Computed values

crystal	symmetry	theory	result
Cr2SiB2	P63/mmc	DFT-r2SCAN	mass density 5.28 g/cm³; signed distance to the hull of all other phases (positive above) 75 meV per atom; cohesive energy of the solid 5.08 eV per atom; electronic density of states at the Fermi level N(EF) 0.43 per eV per atom
monoclinic GaK3O3	C2/m	r2SCAN+rVV10	mass density 3.21 g/cm³; signed distance to the hull of all other phases (positive above) -34 meV per atom; cohesive energy of the solid 3.87 eV per atom